Within r²SCANh, KLiLu2O4 in Amm2 is found to have a volume of the conventional unit cell of 226.2 Å³, a number of formula units Z of 2 and a volume per atom of 14.14 Å³.
Within DFT (PBE), BeCaGd2O5 in I4/mcm is found to have a unit cell volume of 430.9 Å³, a number of formula units Z of 4 and a volume per atom of 11.97 Å³.
Within vdW-DF, AgO2 in Cmcm is found to have a unit cell volume of 157.0 Å³, a number of atoms in the cell of 12 and a volume per atom of 13.08 Å³.
Within PET-MAD-S 1.6 (machine-learned potential), MoN4TiZr2 in P2/m is found to have a unit cell volume (Z = 1) of 87.26 Å³.